First-principles data

| Compound | Symmetry | Case | Theory | Remark | Result |
|---|---|---|---|---|---|
| Rb2PdPu3O12 | C2/m | - | HSE | - | calculated bandgap energy 0.46 eV |
| orthorhombic GaNOZn | Pca21 | V_Ga | r²SCAN with HSE06 band edges | further charges may be stable | ε(+3/+1) − E_v 1.03 eV; E_c − ε(+3/+1) 1.64 eV; ε(+1/−1) − E_v 1.61 eV; E_c − ε(+1/−1) 1.07 eV; ε(−1/−2) − E_v 2.37 eV; E_c − ε(−1/−2) 0.31 eV |
| tetragonal Ca2Ni3PtSi4 | P-4m2 | - | r²SCAN | - | colour parameter L* 79; a* value 1; CIELAB b* (+ yellow, − blue) 9; metric chroma C*_ab 9 |
| cubic IrMo3 | Pm-3n | 5 GPa | HSEsol | - | lowest q = 0 optical phonon frequency ν_opt (minus sign if imaginary) 86.37 1/cm |